Computed values

## rubidium strontium bismuth oxide RbSrBiO3 (space group #164)
r2SCAN results
volume of the unit cell (12 atoms): 242.5 Å³

## intermetallic Y12TlSn3 (space group #123)
PBEsol results
volume of the unit cell (Z = 1): 431.1 Å³